DFT results

- Pd3Se [Cmcm]: PET-OMat-S (machine-learned potential) cell volume V (Z = 4) 272.7 Å³, volume per atom 17.04 Å³
- K2Tl2Bi [No. 64]: GGA-PBE unit cell volume (Z = 8) 1741 Å³
- Zr3Cu2Tl2 [No. 139]: r²SCAN volume of the unit cell (Z = 2) 286.3 Å³
- lanthanum chromate(V) (LaCrO4) [No. 88]: PET-OMat-S (machine-learned potential) volume of the unit cell 328.2 Å³, number of formula units Z 4, volume per atom 13.67 Å³
- HfGeSi [No. 43]: GGA-PBE volume of the unit cell 409.5 Å³, number of atoms in the cell 24, volume per atom 17.06 Å³
- tin monosulfide (SnS) [No. 186]: r2SCAN+rVV10 unit cell volume (Z = 4) 209.8 Å³
- CsPbTlCl6 [No. 149]: MACE-MPA-0 (machine-learned potential) unit cell volume 371.2 Å³, number of atoms in the cell 9
- Ca2CdTe3 [No. 71]: PET-OMAD-S (machine-learned potential) unit cell volume (12 atoms) 358.5 Å³
- Tl2TeO6 [No. 150]: r²SCAN volume of the conventional unit cell 363.1 Å³, number of formula units Z 3, volume per atom 13.45 Å³
- Nb4Rh [No. 69]: r²SCAN unit cell volume 342.4 Å³, number of formula units Z 4
- WCu [No. 129]: PET-OMat-S (machine-learned potential) cell volume 57.31 Å³, number of atoms in the cell 4
- Hg2CrO4 [No. 15]: rev-vdW-DF2 volume of the unit cell (Z = 4) 465.2 Å³, volume per atom 16.61 Å³
- WCo2Ni [P4/mmm]: GGA-PBEsol unit-cell volume (Z = 1) 45.17 Å³, volume per atom 11.29 Å³
- In3GaSb2P2 [No. 38]: MACE-MPA-0 (machine-learned potential) volume of the unit cell 475.1 Å³, number of formula units Z 2
- Rb2Se5 [No. 12]: r²SCAN volume of the unit cell 443.3 Å³, number of formula units Z 2, volume per atom 31.67 Å³
- Mg2MnTi3O8 [R-3m]: r²SCAN cell volume (hexagonal axes) 918.1 Å³, number of formula units Z 6
- Sc2HfIn [No. 123]: MS0 unit-cell volume (Z = 1) 90.74 Å³
- Ba2HgTe2 [No. 129]: r²SCAN conventional cell volume 405.4 Å³, number of formula units Z 2, volume per atom 40.54 Å³
- Sc3CrO6 [R-3]: r2SCAN0 unit-cell volume (hexagonal axes, 60 atoms) 672.6 Å³
- Sr2Ir3ZnGa4 [No. 115]: r²SCAN unit cell volume (10 atoms) 192.2 Å³
- Y2Rh3AuZn2 [P4/mmm]: r2SCAN+rVV10 unit cell volume 136.2 Å³, number of formula units Z 1, volume per atom 17.02 Å³
- La2O2BrI [No. 99]: r2SCAN+D3(BJ) volume of the conventional unit cell 143.2 Å³, number of formula units Z 1
- SrCuGe3 [I4mm]: HSE12s volume of the unit cell (Z = 2) 202.5 Å³
- SmCrTeO6 [No. 163]: PBE0 unit cell volume 228.1 Å³, number of formula units Z 2, volume per atom 12.67 Å³